We ran MACE-MPA-0+D3(BJ) (machine-learned potential) on Be2Zn3O5 (Imm2) and found that its unit-cell volume is 193.8 Å³ and its number of formula units Z is 2.